{"formula": "IrFeSr₂O₆", "sg": "P1̄", "case": "neutral vacancy on the O sublattice", "xc": "r2SCAN with the RPA's correction", "O vacancy formation energy with RPA correction [eV]": 3.17}